DFT results

Sc<sub>2</sub>GeO<sub>5</sub> [C2/c, no. 15], T/K = 300 | DFT-r2SCAN | cubic forces at classical thermal displacements percent of harmonic: 15 | four phonon percent of heat carrying phonons scattering: 3 | tunnelling percent of conductivity: 8
LaBiO<sub>2</sub>Se [P2<sub>1</sub>/m, no. 11] | DFT-r2SCAN | computed least direct gap slope with log volume: -3.49 eV | hydrostatic bulk modulus: 77.3 GPa
Sm<sub>2</sub>Co<sub>5</sub>Ga<sub>2</sub> (0001) [R-3m, no. 166], top layer half a layer of Co, then Sm | DFT-r2SCAN | tensile surface stress averaged over directions: 3.3 N/m
Pa<sub>5</sub>Se<sub>4</sub>S [R-3m, no. 166], NSP calculation | DFT-r2SCAN | volume: 23 Å³ per atom
Sr2Cr3As2O2 [I4/mmm], dilute Cu solute | DFT-r2SCAN (remark: it replaces Cr) | heat of solution at saturation: 0.27 eV | change of volume: -1.5 Å³ per solute atom
Mn2CrO4 [P-1] | r2SCAN+U | formation energy: -2.2 eV per atom
Mg<sub>2</sub>Sc<sub>2</sub>Li [I4/mmm, no. 139] | MVS (remark: doubtful: the average over energy may be far from the value at the Fermi level itself, and can even change the other way) | density of states within about 0.2 eV of the Fermi level: 0.717 states/eV per atom
MnCu<sub>4</sub>Au [Cmmm, no. 65] | DFT-r2SCAN | largest spin moment within a sphere: 4.07 μB
Ba<sub>2</sub>V<sub>4</sub>Te<sub>3</sub>O<sub>18</sub> [C2/c, no. 15] | DFT-r2SCAN | elastic constant (C46): 3.1 GPa
nickel orthosilicate [Fd-3m, no. 227], rhenium incorporated on the silicon sublattice (ReSi), 1 in every 8 substituted | DD-r2SCANH (remark: doubtful: the cells may be in different spin or electronic states, so their differences needn't come from the stated change) | computed widest gap near the Fermi level: 2.315 eV | computed gap between filled and empty levels: 0.000 eV
RuGa<sub>2</sub>Al<sub>6</sub> [P31m, no. 157] | MVS | density of states within about 0.4 eV of the Fermi level: 0.214 states/eV per atom
Ba<sub>4</sub>Ti<sub>3</sub>O<sub>10</sub> [Fmm2, no. 42] | DFT-r2SCAN | vibrational free energy (50 K): 56 meV/atom | vibrational free energy (100 K): 54 meV/atom | vibrational free energy (200 K): 43 meV/atom | vibrational free energy (298 K): 24 meV/atom | vibrational free energy (600 K): -74 meV/atom | vibrational free energy (1000 K): -259 meV/atom
CaScPd<sub>2</sub> [P4/mmm, no. 123] | DFT-r2SCAN | plasma frequency: 5.64 eV | rms Fermi velocity: 6.88 ×10⁵ m/s | resistivity times mean free path: 11.3 ×10⁻¹⁶ Ω m² | lowest plasma frequency: 5.61 eV | highest plasma frequency: 5.70 eV | resistivity times mean free path along best axis: 10.6 ×10⁻¹⁶ Ω m²
RbAsH<sub>2</sub> [Pmmn, no. 59] | r2SCAN shifted to the HSE06 gap | computed onset above band gap: 0.04 eV | onset of direct absorption at 10 per μm: 3.45 eV | direct absorption at 589 nm: 0.00 per μm | efficiency of an ideal solar cell 0.5 μm thick by direct absorption: 12.1 %
Ba<sub>2</sub>PbB<sub>6</sub>O<sub>12</sub> [R-3, no. 148] | DFT-r2SCAN | shear modulus: 20 GPa | Young's modulus: 53 GPa
wolframite-type ScNbO4 [P2/c], holes | r2SCAN + SOC | highest power factor over relaxation time (300 K): 24 ×10¹⁰ W/(m K² s) | highest power factor over relaxation time (600 K): 41 ×10¹⁰ W/(m K² s) | highest power factor over relaxation time (900 K): 47 ×10¹⁰ W/(m K² s)
lithium zinc phosphate [I-4, no. 82], +0.5% strain applied along the [100] axis | DFT-r2SCAN | lowest optical phonon at the zone centre (negative if imaginary): 172.6 cm⁻¹ | mean electronic relative permittivity: 2.593 | long-wavelength refractive index (mean over directions): 1.610
CsFe<sub>3</sub>(SeO<sub>3</sub>)<sub>2</sub>F<sub>6</sub> [P-3m1, no. 164], T/K = 300 | r2SCAN+U | median speed (heat carriers along the best direction): 2.0 km/s | median lifetime (heat carriers along the best direction): 2.4 ps
Sc<sub>5</sub>HfP<sub>6</sub> [C2/m, no. 12] | DFT-r2SCAN | nearest neighbours (Hf–P): 2.63 Å | nearest neighbours (Sc–P): 2.65 Å
Mg2Rh5P3 [Cmc21] | DFT-r2SCAN | states at the Fermi level: 0.29 per eV per atom
magnesium chromate [Cmcm, no. 63], T/K = 300 | DFT-r2SCAN | lattice thermal conductivity: 9.6 W/(m K) | isotopically pure lattice thermal conductivity: 9.7 W/(m K) | lattice thermal conductivity in 100 nm grains: 7.1 W/(m K) | lattice thermal diffusivity: 4.0 mm²/s | isochoric heat capacity: 2.43 MJ/(m³ K) | heat capacity weighted anharmonic linewidth percent of frequency: 1.5
rutile SnO2 [P42/mnm], Ta on Sn's site next to a vacancy of Sn | DFT-HSE06 (remark: the host may rearrange around Ta_Sn–v_Sn(0); Ta_Sn–v_Sn can rearrange into a lower defect) | transition level above valence band (0/-2): 1.92 eV | transition level below conduction band (0/-2): 0.92 eV
Ba<sub>2</sub>Mg<sub>4</sub>InSn<sub>3</sub> [P-4m2, no. 115] | DFT-r2SCAN | unscreened plasma energy of free electrons: 3.63 eV | least unscreened plasma energy over polarisations: 0.83 eV | lowest plasmon: 11.26 eV | sunlight absorbed by an opaque piece: 49 % | daylight through a 10 nm film: 23 % | width of hyperbolic range: 0.55 eV
bismuth sulfide [P6<sub>3</sub>mc, no. 186] | r2SCAN+rVV10 | computed excess of a free layer's least direct gap over its band gap: 0.35 eV | depth of a free layer's highest filled level below the vacuum's: 6.65 eV | step in the vacuum level across a free layer: 0.00 eV | computed excess of a free layer's band gap over the crystal's: 0.39 eV | net moment of a free layer: 0 μB per nm²
barium titanate [C222<sub>1</sub>, no. 20] | DFT-HSE06 | computed band gap: 3.6 eV [lab value: BaTiO3 (tetragonal, P4mm): band gap 3.2 eV]
cubic yttrium oxide, tin incorporated on the yttrium sublattice (SnY), 8a position with (x, y, z) = (0, 0, 0) | r2SCAN with HSE06 band edges | zero phonon line (hole capture at charge -1): 3.61 eV | relaxation energy (hole capture at charge -1): 1.26 eV | mean phonon energy (hole capture at charge -1): 48 meV | lower bound on the Huang Rhys factor (hole capture at charge -1): 26.2 | classical barrier to nonradiative capture (hole capture at charge -1): 1.09 eV | emission peak if radiative (hole capture at charge -1): 2.35 eV
Hf2ZrNi4As4 [Pm] | DFT-r2SCAN | states at the Fermi level: 0.16 per eV per atom
K<sub>2</sub>AgVS<sub>4</sub> (010) [Fddd, no. 70], t<sub>film</sub> = 9.6 Å | PET-MAD-S 1.6+D3(BJ) (machine-learned potential) | surface energy: 0.4 J/m²
α-FeSi<sub>2</sub> contact to InGaAs<sub>2</sub>(110) | DFT-r2SCAN | interface energy: 1.85 J/m²
CaGe<sub>3</sub>S<sub>4</sub> [Cmcm, no. 63], hole-type charge carriers | HSE06 + SOC | highest power factor over relaxation time (with a coefficient of at least 100 microvolt per K, 600 K): 6.1 ×10¹⁰ W/(m K² s) | highest power factor over relaxation time (with a coefficient of at least 100 microvolt per K, 900 K): 13 ×10¹⁰ W/(m K² s)
Ta2WZrSe8 [P3m1] | optB88-vdW | formation energy: -0.8 eV per atom
BaAl<sub>2</sub>SnS<sub>6</sub> [C2/c, no. 15], T/K = 300 | r2SCAN+rVV10 | median free path (heat carriers): 45 nm | median speed (heat carriers): 2.5 km/s | median lifetime (heat carriers): 17 ps